Computed values

At the r2SCAN+rVV10 level, Ta3CN2 (P-62m, No. 189) shows a cell volume (Z = 1) of 65.46 Å³ and a volume per atom of 10.91 Å³. At the CHGNet 0.3.0 (machine-learned potential) level, Cd4FeOSe4 (I-4, No. 82) shows a cell volume (20 atoms) of 507.7 Å³ and a volume per atom of 25.38 Å³.